First-principles data

| crystal | symmetry | system | functional | remark | surface semilocal ionisation energy [eV] | surface semilocal electron affinity [eV] |
|---|---|---|---|---|---|---|
| Cs2H3N | Pnna | (121)-oriented surface | r²SCAN | - | 2.91 | 0.03 |
| MgAs2O6 | P-31m | (10-12) surface | r2SCAN+rVV10 | - | 8.39 | 4.32 |
| La2YMgSiN5 | P-1 | (100) surface | r2SCAN+rVV10 | about 0.6 eV more on a face of like energy | 2.83 | 2.27 |
| SnCdCu2Te3S | Cm | (110)-oriented surface | r2SCAN+rVV10 | - | 4.82 | 4.49 |
| SnSO4 (tin(II) sulfate) | Pnma | (011)-oriented surface | r2SCAN+rVV10 | the crystal distorts in a learned potential | 6.52 | 2.08 |